| Crystal | Symmetry | Method | Remark | Result |
|---|---|---|---|---|
| MgPtO2(OH)2 | Pm, No. 6 | HSE06+D3 | - | mean atomic volume 8.2 A^3/atom |
| cubic ScPb2TaO6 | Fm-3m, No. 225 | HSEsol | doubtful: the step to a band edge, which was taken from another method's bands, may not hold here | calculated band gap 4.01 eV |